First-principles data

Crystal  Space group  Functional  Remark  Result
FeKO2  No. 61  B3LYP  in its own antiferromagnetic order  magnetic moment 0.00 μB per formula unit
AmO2(IO3)2  P21/c  r2SCAN+rVV10  -  total magnetization 0.00 μB per formula unit
MoMn3Ni12  P4/mmm  r2SCAN  -  net moment 0.00 μB/formula unit
W5TaNa2N8  No. 59  r2SCAN  -  net moment per formula unit 0.00 μB
Au9CoAg2  No. 12  WC  another spin order may be lower  total magnetic moment per formula unit 1.82 μB
Co2CaSrO4  No. 139  PBE  another spin order may be lower  magnetic moment per formula unit 4.15 μB
NaInI4  I-4  PBE  -  net magnetic moment 0.00 μB per formula unit
YTaOs4  F-43m  PBE  -  net moment 0.00 μB/formula unit
BePN2  No. 14  r2SCAN  -  total magnetic moment 0.00 μB/formula unit
SnI2F2  No. 146  r2SCAN+rVV10  -  total magnetic moment 0.00 μB/formula unit
Mg2RuO4  P4122  r2SCAN  -  total magnetization 0.00 μB per formula unit
ramsdellite MnO2  -  PBE+D3(BJ)  not the ground state  net magnetic moment 3.0 μB per formula unit
corundum-type V2O3  -  B3LYP  in its own antiferromagnetic order  M_tot per f.u. 0.00 μB
Sr4Cu2O7  P21/c  r2SCAN+rVV10  -  net moment per formula unit 0.00 μB
Cs2PtC2H2  C2/m  r2SCAN  -  total magnetization 0.00 μB per formula unit
TlCu2Se2O10  No. 12  PBEsol  doubtful  net magnetic moment 0.06 μB/formula unit
HgNb2O6  C2/m  r2SCAN  -  total spin moment 0.00 μB per formula unit
ScSbSe3  No. 160  r2SCAN+rVV10  -  net moment 0.00 μB/formula unit
Nb4CaO6  No. 123  r2SCAN  -  total spin moment 0.00 μB/formula unit
Pt5Mn  No. 12  LDA (VWN)  not the ground state  total magnetization 4.12 μB per formula unit
Mo2Nb2InO6  No. 127  r2SCAN  -  total magnetic moment 0.00 μB per formula unit
RuNiCo6Rh4  No. 2  HSE06  another spin order may be lower  total magnetic moment 18.80 μB per formula unit
HgCs2GeF6  No. 225  r2SCAN  -  net magnetic moment 0.00 μB per formula unit
Al4Ag3  No. 12  r2SCAN  -  total spin moment 0.00 μB/formula unit
AuRbSe  No. 63  r2SCAN+rVV10  -  magnetic moment per formula unit 0.00 μB
Al6Fe  No. 63  r2SCAN  -  total magnetic moment per formula unit 0.00 μB
TiBa3O5  No. 130  r2SCAN  -  magnetic moment 0.00 μB per formula unit
γ′-Ni3Al  Pm-3m  PBE  -  total magnetic moment 0.63 μB per formula unit
orthorhombic CrSmO3  -  optB88-vdW  in its own antiferromagnetic order; 4f moments left out  magnetic moment 0.00 μB per formula unit
rock-salt NbC  No. 225  MS2  -  net moment 0.00 μB/formula unit
Mn8Si  P1  r2SCAN  -  net moment 0.00 μB/formula unit
ZnHfSi2  No. 25  r2SCAN  -  total magnetic moment 0.00 μB/formula unit